Ba(AsF₆)(BF₄) [No. 62]
functional: DFT (r2SCAN)
electrons per atom (filled shells, Ba 5p): 6.0
band centre from the valence band top (filled shells, Ba 5p): -8.24 eV
electrons per atom (filled shells, B 2p): 0.8
band centre from the valence band top (filled shells, B 2p): -3.99 eV
electrons per atom (filled shells, As 4s): 0.6
band centre from the valence band top (filled shells, As 4s): -8.63 eV

C16H14Cl2N2O2 [P21/c]
functional: r²SCAN+rVV10
volume: 9.8 Å³/atom

La₃Au₂ [No. 127]
functional: DFT (r2SCAN)
colour CIELAB (L*): 85
colour CIELAB (a*): -2
colour CIELAB (b*): 5
colour CIELAB (C*): 5

Na2Ce2NpS6 [C2/m]
functional: r²SCAN+rVV10 shifted to the HSE06 gap
refractive index at 589 nm (perpendicular to the ab plane): 2.10
refractive index at 589 nm (along a): 2.86
refractive index at 589 nm (along b): 2.88

HfV₂Ni₉ [No. 123]
functional: r²SCAN+SOC
magnetic anisotropy constant: 0.099 MJ/m³
magnetic anisotropy energy: 0.043 meV per magnetic atom

Ca₃RhAg₂ [No. 65]
functional: DFT (r2SCAN)
mean Bader charge (Ca): 1.31 e
mean Bader charge (Rh): -1.73 e
mean Bader charge (Ag): -1.10 e

Pr₂O₃ [No. 164], -1.2% biaxial strain in the (11-20) plane
functional: DFT (PBEsol)
net moment: 0.80 μB/atom

Cd₂Sn₂SbP₃ [No. 5], (001) face
functional: r²SCAN+rVV10
remark: about 0.5 eV more on a face of like energy
surface semilocal electron affinity: 4.17 eV
surface semilocal ionisation energy: 4.63 eV

β-FeSi₂, Si-site Cd (site 2 of 2), 3.12% Cd
functional: r²SCAN+rVV10
net spin moment of the cell: 2 μB
largest spin moment on one atom: 1.437 μB

Tl₂LaP₂S₇ [No. 12]
functional: r²SCAN+rVV10
electron density of states mass: 2.0 m_e
effective density of conduction states at 300 K: 6.9e+19 per cm³
distance to the next conduction band: 0.11 eV
hole mass: 1.2 m_e
hole density of states mass: 2.8 m_e
effective density of valence states at 300 K: 1.2e+20 per cm³

Li₂AgPSe₃S [No. 8]
functional: SevenNet-0 (machine-learned potential)
remark: doubtful: it relaxed to a cell whose proportions differ from the given one's by over 8%
transverse speed of sound in a polycrystal: 1.171 km/s
elastic Debye temperature: 137.3 K

Ta₂NiPt [No. 99]
functional: DFT (r2SCAN)
states at the Fermi level: 0.43 per eV per atom